{"compound": "wurtzite beryllia", "system": "nitrogen–vacancy pair moving on the oxygen sublattice, charge state +1", "method": "RPA+ on r²SCAN's orbitals", "remark": "this method missed its lab check", "energy barrier for diffusion within the (0 0 1) plane [eV]": 2.54}
{"compound": "AlN (aluminum nitride)", "system": "germanium–vacancy pair moving on the aluminum sublattice, charge state -2", "method": "RPA+ on HSE06's orbitals", "remark": "this method missed its lab check", "energy barrier for diffusion within the (0 0 1) plane [eV]": 2.41}
{"compound": "corundum aluminium oxide", "system": "nitrogen interstitial migration, charge state -3", "method": "HSE06", "remark": "this method missed its lab check", "3D migration barrier [eV]": 2.43}
{"compound": "GaN (gallium(III) nitride)", "system": "arsenic interstitial migration, charge state +3", "method": "RPA+ on HSE06's orbitals", "remark": "this method missed its lab check", "energy barrier for diffusion within the (0 0 1) plane [eV]": 1.11}
{"compound": "bixbyite scandium(III) oxide", "system": "vacancy-mediated oxygen self-diffusion, charge state +2", "method": "HSE06", "remark": "not checked against measurements", "E_mig for a single NN jump of 2.73 Å [eV]": 0.91}
{"compound": "ordered crystalline IGZO", "system": "lithium interstitial migration, charge state +1", "method": "HSE06", "remark": "this method missed its lab check", "energy barrier to migration along [0 1 0] [eV]": 0.31}
{"compound": "BN", "space_group": "P63/mmc", "system": "C migration by the interstitial mechanism, hexagonal, charge -2", "method": "HSE06", "migration energy barrier Em parallel to the (0 0 1) plane [eV]": 1.06}
{"compound": "ZnTe", "space_group": "F-43m", "system": "Fe migration by the interstitial mechanism, zinc-blende, charge 0, unpaired electrons: 2", "method": "r2SCAN", "remark": "The search reached its limit of time before it had tried every likely hop, so a lower path is likelier than usual; By HSE06's final energies the form with 4 unpaired electrons is 0.06 eV lower, but its own barrier failed a test", "3D migration barrier [eV]": 0.47}